crystal, symmetry, method, cell volume V [Å³], number of formula units Z, volume per atom [Å³]
Ca4Mg2Sb3As, #8, DFT (PBEsol), 565.0, 2, 28.25